Simulation summary

formula & space group & method & bandwidth of hyperbolic dispersion [eV] & C*ab & CIELAB lightness & CIELAB red–green component & color coordinate b* & plasma energy (minimum over polarisation directions) [eV] \\
\hline
NbSe2 & P63/mmc & r2SCAN meta-GGA & 0.00 & 10 & 66 & -3 & -10 & 2.61 \\